Calculated properties

formula & space group & method & result \\
\hline
FeMgLa$_{2}$Ca & P4/mmm & r2SCAN & nearest neighbours (La–Fe) 2.69 Å; nearest neighbours (Mg–Fe) 2.70 Å; nearest neighbours (Ca–Mg) 3.80 Å \\
Sr$_{5}$Si$_{2}$I$_{2}$ & Cmce & r2SCAN+rVV10 & nearest neighbours (Sr–Si) 3.06 Å; nearest neighbours (Sr–I) 3.45 Å \\
Pd$_{3}$Ca$_{2}$Si$_{2}$ & C2/m & r2SCAN & nearest neighbours (Pd–Si) 2.40 Å; nearest neighbours (Ca–Si) 3.00 Å \\
KHgAsO4 & I-4 & r2SCAN & nearest neighbours (As–O) 1.70 Å; nearest neighbours (Hg–O) 2.24 Å; nearest neighbours (K–O) 2.63 Å \\
UBr4F & I4/m & r2SCAN+rVV10 & nearest neighbours (U–F) 2.23 Å; nearest neighbours (U–Br) 2.63 Å \\
Zn$_{2}$Co$_{9}$Y & P4/mbm & r2SCAN & nearest neighbours (Co–Co) 2.27 Å; nearest neighbours (Co–Zn) 2.56 Å; nearest neighbours (Y–Co) 2.98 Å \\
HgMg$_{3}$ & R32 & r2SCAN & nearest neighbours (Mg–Hg) 2.79 Å; nearest neighbours (Mg–Mg) 2.95 Å \\
ThNd$_{2}$PN$_{5}$ & I4/mcm & r2SCAN & nearest neighbours (P–N) 1.64 Å; nearest neighbours (Nd–N) 2.46 Å; nearest neighbours (Th–N) 2.71 Å \\
Ni$_{3}$Tm$_{2}$Si$_{5}$ & Ibam & r2SCAN & nearest neighbours (Ni–Si) 2.24 Å; nearest neighbours (Tm–Si) 2.82 Å \\
TiAlCa$_{2}$Si$_{2}$O$_{9}$F & P1 & r2SCAN & nearest neighbours (Si–O) 1.63 Å; nearest neighbours (Ti–O) 1.73 Å; nearest neighbours (Al–O) 1.81 Å; nearest neighbours (Al–F) 1.83 Å; nearest neighbours (Ca–O) 2.26 Å; nearest neighbours (Ca–F) 2.27 Å \\
Tl$_{3}$SO$_{4}$F & P$\bar{4}$3m & r2SCAN & nearest neighbours (S–O) 1.49 Å; nearest neighbours (Tl–F) 2.79 Å \\
Ba3Y3ScTe8 & R-3m & r2SCAN+rVV10 & nearest neighbours (Sc–Te) 3.03 Å; nearest neighbours (Y–Te) 3.08 Å; nearest neighbours (Ba–Te) 3.41 Å \\
GaCuBr$_{4}$ & P$\bar{4}$2c & r2SCAN+rVV10 & nearest neighbours (Ga–Br) 2.35 Å; nearest neighbours (Cu–Br) 2.43 Å \\
In2V2O7 & Fd-3m & r2SCAN+U & nearest neighbours (V–O) 1.92 Å; nearest neighbours (In–O) 2.13 Å \\
C$_{4}$H$_{9}$N$_{9}$O$_{5}$ & P$\bar{1}$ & r2SCAN+rVV10 & nearest neighbours (H–N) 1.01 Å; nearest neighbours (C–O) 1.24 Å; nearest neighbours (O–N) 1.24 Å; nearest neighbours (C–N) 1.31 Å \\
FeLi$_{2}$SiO$_{4}$ & Pnma & r2SCAN+U & nearest neighbours (Si–O) 1.63 Å; nearest neighbours (Li–O) 1.93 Å; nearest neighbours (Fe–O) 1.98 Å \\
SnCu$_{4}$Ti & F$\bar{4}$3m & r2SCAN & nearest neighbours (Cu–Cu) 2.45 Å; nearest neighbours (Cu–Sn) 2.88 Å; nearest neighbours (Ti–Cu) 2.88 Å \\
IrYLa$_{2}$ & Pnma & r2SCAN & nearest neighbours (Y–Ir) 2.82 Å; nearest neighbours (La–Ir) 2.94 Å \\
Pt$_{2}$CuAg$_{2}$O$_{6}$ & C2/m & r2SCAN & nearest neighbours (Cu–O) 1.98 Å; nearest neighbours (Pt–O) 2.02 Å; nearest neighbours (Ag–O) 2.09 Å \\
CuGaI4 & I-4 & r2SCAN+rVV10 & nearest neighbours (Ga–I) 2.58 Å; nearest neighbours (Cu–I) 2.59 Å \\
ZnNa$_{2}$B$_{2}$O$_{5}$ & C2/c & r2SCAN & nearest neighbours (B–O) 1.35 Å; nearest neighbours (Zn–O) 1.93 Å; nearest neighbours (Na–O) 2.26 Å \\
Ca$_{2}$O$_{2}$H$_{2}$BrCl & P3m1 & r2SCAN & nearest neighbours (O–H) 0.97 Å; nearest neighbours (Ca–O) 2.34 Å; nearest neighbours (H–Cl) 2.69 Å; nearest neighbours (H–Br) 2.78 Å \\
Pb$_{2}$UO$_{11}$Te$_{3}$ & P2$_{1}$/c & r2SCAN & nearest neighbours (U–O) 1.82 Å; nearest neighbours (Te–O) 1.87 Å; nearest neighbours (Pb–O) 2.36 Å \\
Eu(BF4)Cl & Pmn21 & r2SCAN & nearest neighbours (B–F) 1.39 Å; nearest neighbours (Eu–F) 2.53 Å; nearest neighbours (Eu–Cl) 2.97 Å \\
Y2Pt3Zn5 & Cmc21 & r2SCAN & nearest neighbours (Pt–Zn) 2.53 Å; nearest neighbours (Zn–Zn) 2.57 Å; nearest neighbours (Y–Pt) 2.80 Å \\
IBr$_{2}$ & P$\bar{1}$ & r2SCAN+rVV10 & nearest neighbours (I–Br) 2.60 Å \\
SnCu$_{2}$P$_{2}$ & P$\bar{3}$m1 & r2SCAN & nearest neighbours (Cu–P) 2.30 Å; nearest neighbours (Sn–P) 2.78 Å \\
CrY$_{6}$Sb$_{2}$ & P$\bar{6}$2m & r2SCAN+rVV10 & nearest neighbours (Y–Cr) 2.94 Å; nearest neighbours (Y–Sb) 3.18 Å \\
Ba$_{2}$ZnP$_{2}$O$_{8}$ & C2/m & r2SCAN & nearest neighbours (P–O) 1.52 Å; nearest neighbours (Zn–O) 1.99 Å; nearest neighbours (Ba–O) 2.64 Å \\
TaTiLa$_{2}$N$_{5}$ & Cmc2$_{1}$ & r2SCAN & nearest neighbours (Ti–N) 1.87 Å; nearest neighbours (Ta–N) 1.96 Å; nearest neighbours (La–N) 2.41 Å \\
ZnCuAgGeTe$_{4}$ & I$\bar{4}$ & r2SCAN+rVV10 & nearest neighbours (Cu–Te) 2.54 Å; nearest neighbours (Ge–Te) 2.64 Å; nearest neighbours (Zn–Te) 2.67 Å; nearest neighbours (Ag–Te) 2.72 Å \\
Ni$_{2}$TaB$_{4}$ & Immm & r2SCAN & nearest neighbours (B–B) 1.76 Å; nearest neighbours (Ni–B) 2.06 Å; nearest neighbours (Ta–B) 2.38 Å \\